Simulation summary

* Tl3Mn2Br2Cl5 (I4/mmm, no. 139): HSE06 calculated energy gap 4.54 eV
* Ni12Sb3As2 (P2/m, no. 10): HSE06 calculated energy gap 0.00 eV